At the r²SCAN+U level, F6MoW in Fm-3m shows a total magnetic moment per formula unit of 0.00 μB.

According to DFT (PBEsol), CrMoN7Ti5 in R3m (remark: another spin order may be lower) has a magnetic moment of 2.06 μB/formula unit.

According to r2SCAN meta-GGA, BHfIn in P-6m2 has a total magnetic moment per formula unit of 0.00 μB.

At the rev-vdW-DF2 level, BF4NO in C2 shows a total magnetic moment of 0.00 μB/formula unit.

According to DFT (PBE), TaMn in Cmmm (remark: another spin order may be lower) has a total magnetic moment of 0.55 μB/formula unit.

According to r2SCAN meta-GGA, CoCr8 in I4/mmm (remark: other calculations of this phase find no net moment) has a magnetic moment of 3.24 μB per formula unit.

According to DFT-LDA, FeMn2Ni in P2/m (remark: doubtful; another spin order may be lower) has a net moment of 1.35 μB/formula unit.

According to r2SCAN meta-GGA, Ga2O5Ta in P-1 has a total spin moment of 0.00 μB/formula unit.

According to r2SCAN meta-GGA, TaFe3 in Fm-3m has a magnetic moment of 5.76 μB/formula unit.

At the r2SCAN meta-GGA level, Hf3ZrCo2 in Pmc21 shows a total magnetic moment of 0.00 μB per formula unit.

At the r²SCAN+U level, Bi2Fe2O7 in Fd-3m shows a total spin moment per formula unit of 8.00 μB.

According to r²SCAN+rVV10, Te3YZr2 in Pmmn has a total magnetic moment per formula unit of 0.00 μB.

According to r²SCAN+rVV10, NbS6Ta in P-1 has a magnetic moment of 0.00 μB per formula unit.

At the DFT (PBEsol) level, Al2Na3O12V3 in Ia-3d shows a total magnetic moment of 0.00 μB per formula unit.

At the r²SCAN+U level, CoMg30O32Y in P4/mmm shows a net magnetic moment of 2.00 μB/formula unit.

According to HSE06+D3, Bi2SeTe2 in R-3m has a total magnetic moment per formula unit of 0.00 μB.

At the r2SCAN meta-GGA level, AsFeHf in Pnma shows a net moment per formula unit of 0.00 μB.

According to DFT-LDA, CsSe2Ti in C2/c (remark: other calculations of this phase find no net moment) has a total magnetic moment per formula unit of 1.00 μB.

According to r2SCAN meta-GGA, HgO4SbV in P4322 has a total spin moment of 0.00 μB per formula unit.

At the r²SCAN+U level, Ba2O11Te2V2 in P21/m shows a total spin moment per formula unit of 0.00 μB.

At the r2SCAN meta-GGA level, Mo3BN5 in P1 shows a magnetic moment of 0.25 μB/formula unit.

According to r²SCAN+U, AgZnCo2F8 in Cmmm has a magnetic moment per formula unit of 0.00 μB.

At the DFT (PBEsol) level, FeMn2Te4 in C2/m (remark: another spin order may be lower) shows a total magnetic moment per formula unit of 7.57 μB.

At the r2SCAN meta-GGA level, Cs3N2Pr in P-421m (remark: 4f moments left out; the magnetic order is undecided) shows a total spin moment per formula unit of 0.46 μB.

At the SOGGA level, Sr3NiN2O in P4/mmm (remark: not the ground state) shows a net moment of 1.83 μB/formula unit.

At the HISS level, CrHfN3Ta in C2/m (remark: another spin order may be lower) shows a total spin moment per formula unit of 2.96 μB.

According to r²SCAN+rVV10, AlCaGeN3 in Cc has a total spin moment of 0.00 μB/formula unit.

According to r²SCAN+rVV10, InPbRh3S2 in R-3m has a magnetic moment of 0.00 μB per formula unit.

According to r2SCAN meta-GGA, wolframite-type MgO4W has a magnetic moment of 0.00 μB/formula unit.

At the r²SCANh level, CuGaS12Zn10 in P3 shows a net magnetisation per formula unit of 0.00 Bohr magnetons.

At the r²SCAN+D4 level, SbSeZn in R3m shows a total magnetic moment of 0.00 μB per formula unit.

At the r2SCAN meta-GGA level, AgCaF4 in I4/mcm shows a total spin moment of 0.00 μB/formula unit.